First-principles data

Within r²SCAN, Sc2Zr4N3S3 (C2/c, #15) is found to have an ωp of 3.38 eV, a vF,rms of 4.12 ×10⁵ m/s, an interconnect figure of merit ρλ of 20.1 ×10⁻¹⁶ Ω m², a lowest free-carrier plasma energy of 2.44 eV, a ħω_p (max) of 3.90 eV and a figure of merit ρλ along the optimal transport axis of 16.0 ×10⁻¹⁶ Ω m².
Within r2SCAN+U, CoGa2IrO8 (Cmmm) is found to have a worst-axis ρ0λ of 85.3 ×10⁻¹⁶ Ω m².
Ta3NbRh4In2 (Amm2) was studied in r²SCAN, where its atomic volume equals 16.9 Å3/atom.
amorphous silicon boron aluminum oxide (B/(Si+B+Al) = 0.29, Al/(Si+B+Al) = 0.05) was studied in r2SCAN+rVV10 (remark: a learned potential made the glass), where its density (d) equals 2.149 g cm⁻³, its Young's modulus of elasticity equals 49.155 GPa, its mean coordination of the cations equals 3.711, its average bond length equals 1.564 Å and its energy of formation ΔEf equals -2.867 eV/atom.
BaIrAs2 (Cmcm, #63) was studied in r²SCAN, where its unscreened Drude plasma frequency ħω_p equals 3.71 eV, its smallest principal Drude plasma energy ħω_p equals 2.95 eV, its lowest-energy plasmon equals 12.85 eV, its αs (opaque sample) equals 48 %, its visible light transmittance of a 10 nm film equals 33 % and its spectral width of the hyperbolic regime equals 0.00 eV.
Sc2Co2Zn (Immm, #71) was studied in r²SCAN, where its density of states within about 0.2 eV of the Fermi energy equals 0.660 states/eV per atom.
AgCrSnSe4 (Imma, #74) was studied in r²SCAN, where its Ag-projected mean phonon frequency equals 85 cm-1, its Cr-projected mean phonon frequency equals 213 cm-1, its Sn-projected mean phonon frequency equals 126 cm-1 and its Se-projected mean phonon frequency equals 151 cm-1.
Within r2SCAN+rVV10, NaSn(HPO4)F (Pnma) is found to have a Sn 5s electron count per atom (filled states) of 1.6, a tin 5s band centre (filled states only, valence band top at zero) of -3.51 eV, a Sn 5p electron count per atom (filled states) of 1.1, a tin 5p band centre (filled states only, valence band top at zero) of -3.21 eV, a H 1s electron count per atom (filled states) of 0.3 and a hydrogen 1s band centre (filled states only, valence band top at zero) of -8.93 eV.
the crystalline CuMo/a-ZrO2 interface was studied in r2SCAN with HSE06 band edges (remark: a learned potential made the glass; doubtful), where its p-type barrier height equals 3.925 eV.
Within r²SCAN, cubic KCaF3 is found to have a shortest Ca–F distance of 2.21 Å and a shortest K–F distance of 3.12 Å.
Holes in TlZrF5 (P21/c) was studied in r2SCAN + spin-orbit coupling, where its maximum power factor divided by relaxation time at 300 K equals 8.1 ×10¹⁰ W/(m K² s), its maximum power factor divided by relaxation time at 600 K equals 13 ×10¹⁰ W/(m K² s) and its maximum power factor divided by relaxation time at 900 K equals 15 ×10¹⁰ W/(m K² s).
Within r2SCAN + spin-orbit coupling, Ag3VO4 (Pmn21, #31) is found to have a valence-band spin splitting of 12 meV, a conduction-electron spin splitting of 0.00 meV and a spin-splitting strength α in the conduction band of 0.05 eV Å.
MnCuZn6 (P4/mmm, #123) was studied in r²SCAN (remark: metallic, and in good metals electrons carry most of the heat), where its bulk modulus divided by modulus of rigidity equals 2.72, its P-wave velocity VP equals 4.48 km s⁻¹, its S-wave velocity VS equals 2.23 km s⁻¹, its Debye sound velocity vD equals 2.50 km s⁻¹, its Debye temperature equals 313 K and its κph,min equals 0.88 W/(m K).
Within r²SCAN, La2AuZn3 (Fmmm) is found to have a CIELAB lightness L* of 84, an a* of -3, a CIE 1976 b* coordinate of 10 and a colour coordinate C* (CIELAB) of 10.
Within r2SCAN+rVV10 with HSE06 band edges, Br on Se's site in In2TeSe4 (I4/m) (in the growth that favours it most) is found to have an energy of formation for net charge +1 with the electron chemical potential at the VBM of -0.01 eV, an energy of formation for net charge -1 with the electron chemical potential at the VBM of 2.78 eV, an energy of formation for net charge -2 with the electron chemical potential at the VBM of 5.06 eV and an energy of formation for net charge -3 with the electron chemical potential at the VBM of 7.61 eV.
C14H18Cl2N6O6Pd (P-1, #2) was studied in r2SCAN+rVV10, where its hole effective mass at 10° from the b axis equals 11 m_e and its mh* (14° from a*) equals 29 m_e.